Computed values

HfNi$_{5}$ in F$\bar{4}$3m, #216 | DFT-r2SCAN (remark: the crystal is unstable) | negative of the reaction energy (−ΔE$_{r}$) with solid S 1.76 eV per S atom